CaCdFe2Ge4O12 [C2]; GGA-PBEsol (remark: another spin order may be lower); magnetic moment 8.14 μB per formula unit
AsCaFe2N [Cmcm, #63]; r²SCAN; total magnetic moment 0.00 μB per formula unit
AgInPb2S4 [C2/m, #12]; r²SCAN; magnetic moment 0.00 μB/formula unit
Mn2CoGa [P4mm]; mTASK (remark: another spin order may be lower); net magnetic moment 9.12 μB per formula unit
La2NpO6 [Fddd, #70]; r²SCAN; total spin moment per formula unit 0.00 μB
CrH2N2 [P63/mmc, #194]; r2SCAN+rVV10; magnetic moment 0.00 μB/formula unit
Li7VAl7Si8 [F-43m]; r²SCAN; magnetic moment 0.00 μB/formula unit
As2BeCs2 [C2/c, #15]; HSEsol; net magnetisation per formula unit 0.00 μB
beta-MnO2 [P42/mnm]; r²SCAN; magnetic moment per formula unit 0.00 μB
FeTe2 [P-3m1]; DFT-LDA (remark: not the ground state); total magnetic moment per formula unit 1.26 μB
Ge2I6NaRb [P21, #4]; r²SCAN; total spin moment 0.00 μB per formula unit
Cr4InGa [P4/nmm]; r²SCAN (remark: doubtful); net moment per formula unit 0.13 μB
AsCoFeO5 [C2/c, #15]; HSE; magnetic moment 0.00 μB/formula unit
MnRh4Ta3 [I4/mmm, #139]; HSE (remark: another spin order may be lower); net magnetisation per formula unit 4.26 μB
B4GdMn [Pbam, #55]; r²SCAN (remark: the magnetic order is undecided); total spin moment 5.09 μB per formula unit
LaPd3Te4 [Pm-3n, #223]; r²SCAN; magnetic moment per formula unit 0.00 μB
CMn3Sn [R-3m, #166]; GGA-PBE; total spin moment per formula unit 0.00 μB
HgO3V [R-3, #148]; r2SCAN+U; net magnetisation per formula unit 0.00 μB
Ca2Cu2Mg [Immm, #71]; r²SCAN; net magnetisation per formula unit 0.00 μB
Co3Mn2S2 [R-3m, #166]; GGA-PBE (remark: another spin order may be lower); magnetic moment per formula unit 7.31 μB
Fe2MnNb3Ru6 [Immm, #71]; r²SCAN (remark: another spin order may be lower); magnetic moment per formula unit 14.18 μB
VBr4 (vanadium tetrabromide) [P2/m, #10]; r2SCAN+rVV10 (remark: the magnetic order is undecided); net moment 1.0 μB/formula unit
GdKS2 [R-3m, #166]; r2SCAN+rVV10; magnetic moment 0.00 μB/formula unit
CuTi3Zn2 [P4/mmm, #123]; HSE (remark: doubtful; other calculations of this phase find no net moment); total magnetic moment 2.70 μB per formula unit
LiMnNaS2 [Cm, #8]; mBEEF; magnetic moment 0.00 μB per formula unit
defect chalcopyrite zinc indium telluride; r2SCAN+rVV10; total spin moment per formula unit 0.00 μB
AgBi2O6Sb [Pc, #7]; r2SCAN+rVV10; net moment per formula unit 0.00 μB
Dy3LaO16V4 [P-4m2, #115]; r²SCAN (remark: 4f moments left out); total spin moment 0.00 μB/formula unit
Ba3MgS4 [I-43m]; r²SCAN; total spin moment per formula unit 0.00 μB
MnO6Pd2 [P-31m, #162]; rVV10; total magnetic moment per formula unit 3.00 μB
MoO6V2 [P42/mnm, #136]; r²SCAN; total spin moment 4.00 μB/formula unit
BF3 (boron trifluoride) [Cmcm, #63]; optB86b-vdW; net moment 0.00 μB/formula unit